DFT results

## Cu6Al2B (Fm-3m)
DFT (PBEsol) results
unit cell volume (36 atoms): 423.6 Å³

## AgIn2SnBi intermetallic (P3m1, #156)
HISS results
unit cell volume: 137.1 Å³
number of formula units Z: 1

## Rb5AgO2Te (P4/mmm, #123)
r2SCAN-L results
unit cell volume: 304.8 Å³
number of formula units Z: 1

## Ti2RuZn intermetallic (P4/mmm, #123)
DFT (PBEsol) results
unit cell volume (Z = 1): 58.11 Å³

## In2Ga2STe3 (Pm, #6)
rVV10 results
unit cell volume: 256.1 Å³
number of formula units Z: 1

## potassium sodium gallium chloride K2NaGaCl6 (Fm-3m, #225)
SevenNet-0 (machine-learned potential) results
unit cell volume (40 atoms): 1080 Å³
volume per atom: 27.00 Å³

## Mg3NbPt12 intermetallic (P4/mmm, #123)
r2SCAN meta-GGA results
unit cell volume: 244.3 Å³
number of formula units Z: 1

## Ga2AlN2As (Imm2)
DFT (PBEsol) results
unit cell volume: 172.2 Å³
number of formula units Z: 2

## FeCo5Zn2 intermetallic (I4/mmm, #139)
DFT (PBEsol) results
unit cell volume: 177.2 Å³
number of atoms in the cell: 16
volume per atom: 11.08 Å³

## ScTi2Pd2In3 intermetallic (Amm2, #38)
r2SCAN meta-GGA results
unit cell volume: 300.8 Å³
number of formula units Z: 2
volume per atom: 18.80 Å³

## strontium manganese iron nitride Sr8Mn2FeN8 (C2/m, #12)
r2SCAN meta-GGA results
unit cell volume: 719.3 Å³
number of atoms in the cell: 38

## CdIn2GeN4 (Pmn21)
HSE06 hybrid DFT results
unit cell volume: 227.8 Å³
number of formula units Z: 2

## Cu2Co2N (P4/mmm)
DFT (PBE) results
unit cell volume (Z = 1): 54.65 Å³

## PtPd3Cu3 intermetallic (R-3, #148)
DFT (PBEsol) results
unit cell volume (hexagonal axes, 42 atoms): 560.4 Å³
volume per atom: 13.34 Å³

## BaSr3O8 (Immm)
HSE06 hybrid DFT results
unit cell volume: 352.1 Å³
number of formula units Z: 2

## calcium palladium phosphide CaPd4P2 (P42/mnm, #136)
r2SCAN+D3(BJ) results
unit cell volume (14 atoms): 220.6 Å³
volume per atom: 15.76 Å³

## lanthanum gallium selenide LaGaSe2 (Pmn21, #31)
TPSS results
unit cell volume: 199.5 Å³
number of formula units Z: 2

## HfTi5C3N3 (Pm)
DFT (PBE) results
unit cell volume: 123.5 Å³
number of formula units Z: 1

## BaSiC3 (P63/mmc)
r2SCAN meta-GGA results
unit cell volume: 326.6 Å³
number of atoms in the cell: 20
volume per atom: 16.33 Å³

## TlHfSe2Cl (P21/m, #11)
DFT (PBEsol) results
unit cell volume (10 atoms): 275.6 Å³

## Ba2LuTaO6 (Fm-3m)
r2SCAN meta-GGA results
unit cell volume: 589.6 Å³
number of atoms in the cell: 40
volume per atom: 14.74 Å³

## ruthenium boride Ru2B3 (P63/mmc, #194)
PET-MAD-S 1.6 (machine-learned potential) results
unit cell volume: 93.86 Å³
number of formula units Z: 2

## RbNaLiSb (R3m)
PET-OMat-S (machine-learned potential) results
unit cell volume (hexagonal axes, 12 atoms): 435.1 Å³
volume per atom: 36.26 Å³

## barium calcium tin antimonide BaCaSn2Sb4 (Cmme, #67)
r2SCAN meta-GGA results
unit cell volume: 1020 Å³
number of formula units Z: 4

## lanthanum silicide La3Si2 (P4/mbm, #127)
r2SCAN+rVV10 results
unit cell volume: 279.2 Å³
number of formula units Z: 2
volume per atom: 27.92 Å³

## barium calcium ruthenium oxide Ba2CaRuO6 (I4/m, #87)
DFT (PBEsol) results
remark: not the ground state
unit cell volume (20 atoms): 284.5 Å³

## ScTi4Al5 intermetallic (P4/mmm, #123)
PET-OMat-S (machine-learned potential) results
unit cell volume: 167.9 Å³
number of atoms in the cell: 10

## ScCo3GeC (P6/mmm, #191)
r2SCAN meta-GGA results
unit cell volume: 137.8 Å³
number of atoms in the cell: 12
volume per atom: 11.48 Å³

## yttrium palladium germanide YPdGe2 (P21/m, #11)
r2SCAN meta-GGA results
unit cell volume (Z = 2): 155.2 Å³

## LaIr intermetallic (Pm-3m, #221)
DFT (PBE) results
unit cell volume (Z = 1): 46.52 Å³
volume per atom: 23.26 Å³

## zirconium titanate (P21, #4)
r2SCAN meta-GGA results
unit cell volume (12 atoms): 128.7 Å³
volume per atom: 10.72 Å³

## elpasolite caesium silver indium chloride
DFT (PBE) results
unit cell volume: 1213 Å³
number of formula units Z: 4